Compound & Space group & Functional & Er-projected ⟨ωph⟩ [cm-1] & O-projected ⟨ωph⟩ [cm-1] & S-projected ⟨ωph⟩ [cm-1] \\
\hline
Er2O2S (erbium oxysulfide) & P-3m1 & r2SCAN & 139 & 434 & 251 \\